Computed values

HfZr3O8 (space group P1)
functional: PBEsol
cell volume (12 atoms): 138.6 Å³

cubic Sr2HfNiO6 (space group Fm-3m)
functional: MACE-MPA-0 (machine-learned potential)
cell volume (40 atoms): 496.4 Å³

hexagonal InAlTe3 (space group P6_3/mmc)
functional: PBE
cell volume (Z = 2): 322.7 Å³

Zr5TaC4 (space group P3m1)
functional: PBE
cell volume: 154.9 Å³
number of formula units Z: 1

C15 LaRh2
functional: HSEsol
cell volume (Z = 8): 429.8 Å³

tetragonal Ca2LiIn3Al4 (space group P-4m2)
functional: mBEEF
cell volume: 231.6 Å³
number of formula units Z: 1

tetragonal HfSnO4 (space group P-42_1m)
functional: PBE
cell volume (12 atoms): 152.2 Å³
volume per atom: 12.69 Å³

ZnTa2N4 (space group Fd-3m)
functional: PBEsol
cell volume (56 atoms): 658.6 Å³